Simulation summary

r²SCAN gives hexagonal intermetallic ThFe4Co in P-6m2 a volume of 15.2 Å³ per atom. r²SCAN with HSE06 band edges gives LaRh3 on 6H-SiC(0001) (remark: this method failed its lab check) an electron barrier of 1.41 eV and a hole barrier of 1.50 eV. r²SCAN predicts that hexagonal V2CAs in P63/mmc has a shear modulus of 130 GPa, a Young's modulus of 324 GPa, a Poisson ratio of 0.25, a density of 6.66 g/cm³, a hydrostatic bulk modulus of 215 GPa and a universal anisotropy index of 0.32. Experimentally, it has a density of 6.63 g/cm³ (theoretical density from lattice parameters). HSEsol gives orthorhombic GeTe3 in Pmm2 a formation energy of 0.07 eV per atom. r²SCAN+U gives Na2Mn(CO3)2 in R-3 a calculated band gap of 4.09 eV. HSE06+BSE predicts that monoclinic C5FeO5 in C2/c (2 GPa) has an energy of the lowest bright exciton of 2.608 eV. r²SCAN gives cubic intermetallic PdAgAl2 in Fm-3m a unscreened plasma energy of free electrons of 7.70 eV, a lowest plasmon of 16.38 eV, a sunlight absorbed by an opaque piece of 34 %, a daylight through a 10 nm film of 23 % and a mean interband ε2 from 800 to 2500 nm of 1.4. HISS predicts that Cd2AgZn in P4mm has a calculated band gap of 0.00 eV. r²SCAN gives orthorhombic intermetallic Ce2Rh3Sn5 in Cmc21 a states at the Fermi level of 0.88 per eV per atom. r²SCAN+rVV10 predicts that I-42d CuInS2(110) on F-43m SiGe(110) (remark: not checked against measurements) has a conduction offset (film less substrate) of -0.86 eV. r²SCAN gives tetragonal intermetallic VAgAl2 in P4/mmm a wavelength (dip in reflectance) of 440 nm and a reflectance (dip in reflectance) of 47 %. r²SCAN+rVV10 predicts that tetragonal ordered MgTe0.5Se0.5 in I-42d has a shear modulus of 15.0 GPa, a Young's modulus of 40.5 GPa, a Poisson ratio of 0.35, a density of 3.59 g/cm³, a hydrostatic bulk modulus of 44.3 GPa and a universal anisotropy index of 1.2. r²SCAN gives monoclinic Ga4AlBN2As4 in Cm a formation energy of -0.15 eV per atom. r²SCAN+U predicts that LTT La2NiO4 has a highest mode slope of 8.9 cm-1/GPa, a highest mode Gruneisen parameter of 1.74, a least Gruneisen parameter of modes from 50 cm-1 of -3.2 and a bulk modulus of 134 GPa. r²SCAN with spin–orbit coupling predicts that monoclinic benzonitrile in C2/c has a valence spin splitting of 0.00 meV, a valence spin splitting coefficient α of 0.00 eV Å, a conduction spin splitting of 0.00 meV and a conduction spin splitting coefficient α of 0.00 eV Å. HSE06 predicts that hexagonal cesium copper tribromide in P63/mmc has a largest spin moment on one atom of 0.453 μB. PET-OMAD-S (machine-learned potential) gives Zr3TaN in Pm-3m (remark: without LO-TO splitting) a highest zone-center phonon frequency of 525 cm⁻¹. HSE06 gives yavapaiite (potassium iron(III) sulfate) a calculated least direct gap of 3.67 eV. r²SCAN+rVV10 predicts that rhombohedral NiGaTe (nickel gallium telluride) in R-3m has a resistivity times mean free path along worst axis of 27.9 ×10⁻¹⁶ Ω m². r²SCAN predicts that tetragonal Ba2OF2 in P42/mcm has a volume of 24.9 Å³ per atom. r²SCAN with HSE06 band edges gives the α-Ga2O3(0001)/LaPd5 interface (remark: this method failed its lab check) an electron barrier of 1.26 eV and a hole barrier of 3.36 eV. r²SCAN predicts that orthorhombic Al4As2O9 in Pbam has a mean on site force constant (Al) of 382 N/m, a mean on site force constant (As) of 370 N/m and a mean on site force constant (O) of 284 N/m. HSE06+BSE gives orthorhombic aluminum arsenate in Cmcm a binding energy of the lowest direct exciton of 0.788 eV and a refractive index at 589 nm with excitons of 1.818. As measured, AlAsO4 (trigonal, P3121) has a refractive index of 1.596 (at 589.6 nm). r²SCAN+rVV10 shifted to the HSE06 gap gives orthorhombic intermetallic K4ZnBi2 in C2221 a calculated onset above band gap of 0.52 eV, an onset of direct absorption at 10 per μm of 1.97 eV, a direct absorption at 589 nm of 17 per μm and an efficiency of an ideal solar cell 0.5 μm thick by direct absorption of 19.3 %.